Calculated properties

formula  symmetry  theory  result
benitoite-type KMgP3O9  -  r2SCAN  occupation n_3p per K atom 6.0; barycentre of the filled part of the K 3p band referenced to the valence band edge Ev -10.85 eV; occupation n_3p per P atom 1.1; barycentre of the filled part of the P 3p band referenced to the valence band edge Ev -5.90 eV; occupation n_2p per O atom 5.1; barycentre of the filled part of the O 2p band referenced to the valence band edge Ev -3.08 eV
LaGaTeO6  #163  r2SCAN  occupation n_5d per La atom 1.0; barycentre of the filled part of the La 5d band referenced to the valence band edge Ev -2.48 eV; occupation n_4f per La atom 0.2; barycentre of the filled part of the La 4f band referenced to the valence band edge Ev -1.35 eV; occupation n_4s per Ga atom 0.5; barycentre of the filled part of the Ga 4s band referenced to the valence band edge Ev -5.26 eV
Rb2SnGe3O9  #176  r2SCAN  occupation n_4s per Ge atom 0.5; barycentre of the filled part of the Ge 4s band referenced to the valence band edge Ev -7.16 eV; occupation n_4p per Ge atom 1.0; barycentre of the filled part of the Ge 4p band referenced to the valence band edge Ev -3.81 eV; occupation n_2p per O atom 5.1; barycentre of the filled part of the O 2p band referenced to the valence band edge Ev -1.99 eV
YNi2CuGa4  #166  r2SCAN  occupation n_4s per Ga atom 1.1; occupied Ga 4s band center relative to the Fermi level -7.01 eV; occupation n_4p per Ga atom 2.4; occupied Ga 4p band center relative to the Fermi level -3.76 eV
Zn4MnO5  #156  r2SCAN+U  occupation n_3d per Zn atom 9.9; barycentre of the filled part of the Zn 3d band referenced to the valence band edge Ev -5.42 eV; occupation n_3d per Mn atom 5.2; barycentre of the filled part of the Mn 3d band referenced to the valence band edge Ev -2.44 eV; occupation n_2p per O atom 5.4; barycentre of the filled part of the O 2p band referenced to the valence band edge Ev -3.89 eV
TaNb6In  #200  r2SCAN  occupation n_5p per In atom 2.4; occupied In 5p band center relative to the Fermi level -2.40 eV
Rb2AgBrF8  Immm  r2SCAN  occupation n_2p per F atom 5.5; barycentre of the filled part of the F 2p band referenced to the valence band edge Ev -2.73 eV
Ag2TeO5  #9  r2SCAN  occupation n_2p per O atom 5.0; barycentre of the filled part of the O 2p band referenced to the valence band edge Ev -3.36 eV
CuCdF6  #148  r2SCAN  occupation n_3d per Cu atom 8.6; occupied Cu 3d band center relative to the Fermi level -4.29 eV; occupation n_4d per Cd atom 9.9; occupied Cd 4d band center relative to the Fermi level -5.36 eV; occupation n_2p per F atom 5.6; occupied F 2p band center relative to the Fermi level -2.38 eV
TlSeO4  #148  r2SCAN  occupation n_6s per Tl atom 1.3; barycentre of the filled part of the Tl 6s band referenced to the valence band edge Ev -2.74 eV; occupation n_6p per Tl atom 0.6; barycentre of the filled part of the Tl 6p band referenced to the valence band edge Ev -3.60 eV; occupation n_4p per Se atom 1.4; barycentre of the filled part of the Se 4p band referenced to the valence band edge Ev -5.38 eV
TiCu5Ga2  #123  r2SCAN  occupation n_3d per Ti atom 3.0; occupied Ti 3d band center relative to the Fermi level -2.15 eV; occupation n_3d per Cu atom 9.7; occupied Cu 3d band center relative to the Fermi level -3.58 eV; occupation n_4s per Ga atom 1.3; occupied Ga 4s band center relative to the Fermi level -7.48 eV
Ti8BiSb2  #12  r2SCAN  occupation n_5s per Sb atom 1.6; occupied Sb 5s band center relative to the Fermi level -10.39 eV; occupation n_5p per Sb atom 3.8; occupied Sb 5p band center relative to the Fermi level -3.77 eV
FeNi2  #63  r2SCAN  occupation n_3d per Fe atom 6.6; occupied Fe 3d band center relative to the Fermi level -3.47 eV; occupation n_3d per Ni atom 8.8; occupied Ni 3d band center relative to the Fermi level -2.45 eV
C30H30Fe2N6O11  C2  r2SCAN+rVV10  occupation n_2p per N atom 3.3; barycentre of the filled part of the N 2p band referenced to the valence band edge Ev -5.05 eV; occupation n_1s per H atom 0.7; barycentre of the filled part of the H 1s band referenced to the valence band edge Ev -6.13 eV; occupation n_3d per Fe atom 5.8; barycentre of the filled part of the Fe 3d band referenced to the valence band edge Ev -3.70 eV
SrYO  #12  r2SCAN+rVV10  occupation n_4d per Y atom 1.4; occupied Y 4d band center relative to the Fermi level -4.21 eV; occupation n_2p per O atom 4.9; occupied O 2p band center relative to the Fermi level -5.73 eV
YCo2Al5  #71  r2SCAN  occupation n_4d per Y atom 2.0; occupied Y 4d band center relative to the Fermi level -2.21 eV; occupation n_3d per Co atom 8.1; occupied Co 3d band center relative to the Fermi level -1.59 eV; occupation n_3p per Al atom 2.2; occupied Al 3p band center relative to the Fermi level -3.52 eV